Computed values

At the r2SCAN level, Rh₃U₃Sb₄ [I4̄3d, cubic] shows an energy above the convex hull of 0.0 meV per atom, a cohesive energy (E_coh) of 5.02 eV atom⁻¹, a N(E_F) of 1.02 per eV per atom, a Sommerfeld constant without mass enhancement of 24.0 mJ/(mol K²), a density ρ of 11.08 g/cm³ and a formation energy with SOC of -0.741 eV atom⁻¹.
At the r2SCAN level, Ga₃Mn₄Ti₂C₃ [C2/c, monoclinic] shows an energy above the convex hull of 78 meV per atom, a cohesive energy (E_coh) of 4.86 eV atom⁻¹, a N(E_F) of 0.44 per eV per atom, a Sommerfeld constant without mass enhancement of 12.5 mJ/(mol K²) and a density ρ of 6.45 g/cm³.
At the PBEsol level, InScO3 [R3c] shows an isobaric heat capacity C_p at T = 300 K of 99.55 J/(mol K), an entropy at 298.15 K of 96.65 J/(mol K), a long-wavelength refractive index n_∞ averaged over polarisation directions of 2.191 and a birefringence (n_e − n_o) of -0.069.
At the r2SCAN level, FeCr₂Ge [Ama2, orthorhombic] shows an energy above the convex hull of 123 meV per atom, a cohesive energy (E_coh) of 3.79 eV atom⁻¹, a N(E_F) of 0.54 per eV per atom, a Sommerfeld constant without mass enhancement of 5.08 mJ/(mol K²) and a density ρ of 7.29 g/cm³.
According to r2SCAN, BaPtIn2Sn [I4mm] has an energy above the convex hull of 0.0 meV per atom, a cohesive energy (E_coh) of 3.89 eV atom⁻¹, a N(E_F) of 0.42 per eV per atom, a Sommerfeld constant without mass enhancement of 5.00 mJ/(mol K²), a density ρ of 8.35 g/cm³ and a formation energy with SOC of -0.727 eV atom⁻¹.
At the r2SCAN level, SrKF₄ [I4₁/amd, tetragonal] shows an energy above the convex hull of 96 meV per atom, a cohesive energy (E_coh) of 4.07 eV atom⁻¹, a N(E_F) of 0.22 per eV per atom, a Sommerfeld constant without mass enhancement of 3.12 mJ/(mol K²) and a density ρ of 3.27 g/cm³.
According to r2SCAN, Ca₇H₁₂Cl₂ [P6̄, hexagonal] has a 50 K vibrational entropy of 15 J/(mol K), a 100 K vibrational entropy of 78 J/(mol K), a 200 K vibrational entropy of 200 J/(mol K), a 298 K vibrational entropy of 302 J/(mol K), a 600 K vibrational entropy of 554 J/(mol K) and a 1000 K vibrational entropy of 790 J/(mol K).
According to r2SCAN, PdNi₄CeH₇ [F4̄3m, cubic] has an energy above the convex hull of 32 meV per atom, a cohesive energy (E_coh) of 3.59 eV atom⁻¹, a N(E_F) of 0.22 per eV per atom, a Sommerfeld constant without mass enhancement of 6.6 mJ/(mol K²) and a density ρ of 7.55 g/cm³.
At the PBEsol+DMFT level, an AuV₂S₄(110) slab [Imm2, orthorhombic] (6.1 Å thick) shows an electronic specific heat coefficient of 10.038 mJ/(mol K²).
According to r2SCAN, Sr2TiPd4Sb3 [P-4m2] has an energy above the convex hull of 72 meV per atom, a cohesive energy (E_coh) of 4.03 eV atom⁻¹, a N(E_F) of 0.50 per eV per atom, a Sommerfeld constant without mass enhancement of 11.9 mJ/(mol K²), a density ρ of 7.48 g/cm³ and a formation energy with SOC of -0.792 eV atom⁻¹.
At the r2SCAN level, CaRh2Bi2 [P21/m] shows an energy above the convex hull of 103 meV per atom, a cohesive energy (E_coh) of 3.91 eV atom⁻¹, a N(E_F) of 0.60 per eV per atom, a Sommerfeld constant without mass enhancement of 7.05 mJ/(mol K²), a density ρ of 9.39 g/cm³ and a formation energy with SOC of -0.349 eV atom⁻¹.
At the PBEsol+DMFT level, antiperovskite MgCo₃C shows an electronic specific heat coefficient of 21.780 mJ/(mol K²).
According to r2SCAN, Hf₄N₅ [I4/m, tetragonal] has an energy above the convex hull of 32 meV per atom, a cohesive energy (E_coh) of 7.34 eV atom⁻¹, a N(E_F) of 0.16 per eV per atom, a Sommerfeld constant without mass enhancement of 3.42 mJ/(mol K²), a density ρ of 11.53 g/cm³ and a formation energy with SOC of -1.851 eV atom⁻¹.
At the PBEsol+DMFT level, AlPd₇ [Fm3̄m, cubic] shows an electronic specific heat coefficient of 23.848 mJ/(mol K²).
According to PBEsol+DMFT, LaNi2PN [Cmcm] has an electronic specific heat coefficient of 9.800 mJ/(mol K²).
At the PBEsol level, ordered MgS₀.₅Se₀.₅ [R3̄m, rhombohedral] shows a softest optical mode frequency at q = 0 (negative if unstable) of 136.2 1/cm, a mean linear thermal expansivity at 300 K of 15.85 ppm/K, a linear thermal expansivity normal to the c-axis at 300 K of 16.13 ppm/K, a linear thermal expansivity along c at 300 K of 15.29 ppm/K, a Grüneisen γ(300 K) of 1.669 and an isobaric heat capacity C_p at T = 300 K of 47.24 J/(mol K).